Calculated properties

NdDyCr2O8 in #22 by r²SCAN+U (remark: 4f levels left out) -> calculated band-gap energy 0.39 eV
L12 Zr3Al, (110) face, half a plane of ZrAl termination above 2 Zr by r²SCAN -> surface energy 1.97 J m-2
Ti5Mn4In in #123 by r²SCAN -> calculated band-gap energy 0.00 eV
Sc5As4Te in #166 by r²SCAN -> ρ 5.04 g/cm^3, E_hull (compound itself excluded from the hull) 16 meV per atom, atomisation energy per atom 4.96 eV/atom, DOS(E_F) 0.25 per eV per atom
FeCoAl2 in Fm-3m, at 10 GPa by HSE12 -> electronic density of states near the Fermi level (within about 0.2 eV) 0.217 states/eV per atom, Fermi velocity averaged over the Fermi surface 8.713 10⁵ m/s
CdHfO3 in #62 by r²SCAN shifted to the HSE06 gap -> E_onset (direct absorption, α = 1/μm) 4.25 eV, calculated onset–gap separation (E_onset − E_gap) 0.20 eV, E_onset (direct absorption, α = 10/μm) 5.09 eV, coefficient of direct absorption for 589 nm light 0.00 per μm, ideal PCE at 0.5 μm absorber thickness (direct transitions only) 0.0 %
Sr2FePbO6 in #87 by GGA-PBEsol (remark: not the ground state; without LO-TO splitting) -> maximum zone-center phonon frequency (no LO-TO splitting) 557 cm^-1
TiRhGa3 in #221 by r²SCAN -> nearest-neighbour bond length d(Rh–Ga) 2.56 Å, d_NN(Ga–Ga) 2.73 Å, nearest-neighbour bond length d(Ti–Ga) 2.75 Å
Fm-3m Co(110) on Pnnm PtO2(010) by r²SCAN+rVV10 -> shortest interatomic distance across the interface 1.84 Å, interface dipole barrier -2.89 eV
CsAcSiSe4 in P21/m by r²SCAN+rVV10 -> ⟨V_Bader⟩(Cs) 39.2 Å^3, ⟨V_Bader⟩(Ac) 25.4 Å^3, ⟨V_Bader⟩(Si) 7.9 Å^3, ⟨V_Bader⟩(Se) 37.9 Å^3
BeCdSeTe in Pmm2 by r²SCAN -> maximum zone-centre vibrational frequency of the computational cell 458.5 cm^-1, alloy formation enthalpy from the P-4m2 parent compounds Be2SeTe and Cd2SeTe 66.91 meV per atom
Co2Pt in #12 by r²SCAN + SOC -> magnetization due to electron spin 1.35 T
Sc4Sb4SeS11 in P1, (001) surface by r²SCAN (remark: may be polar) -> surface energy 0.42 J m-2
Ta6NiSn2 in #189 by r²SCAN -> ε′(633 nm) 2.8, imaginary permittivity ε″ at 633 nm 23
BaNiCo3O8 in #166 by r²SCAN -> μ_Ni -0.11 μ_B, μ_Co 0.27 μ_B
Nb3Mo3AlSn in #146 by GGA-PBEsol -> V/N 16.5 A^3/atom